DFT results

BiAg4Sr2Sb3 (space group P-4m2, no. 115)
functional: r2SCAN+rVV10
reflectance dip wavelength: 680 nm
reflectivity at the bottom of the spectral dip: 33 %

Pt2CuAl4 (space group I4/mmm)
functional: EAM (force field)
volume per atom: 14.9 Å³/atom

Sn4Au2Ni (space group R-3m, no. 166)
functional: DFT (r2SCAN)
ε_1 at 633 nm: -7.7
optical dielectric constant (imaginary part, 633 nm): 28

bixbyite Ti2O3 (space group Ia-3), u: 7.0, double counting: following, bands: pbesol, kelvin: 600
functional: PBEsol+DMFT at 600 K with U = 7 eV, paramagnetic
E_g (DMFT, paramagnetic): 1.0 eV
maximum persistent local moment μ_loc (one Cartesian component, paramagnetic DMFT): 0.96 μB
largest DMFT instantaneous on-site magnetic moment (z component): 1.31 μB
experiment: Ti2O3 (corundum, R-3c): band gap = 0.2 eV (298 K)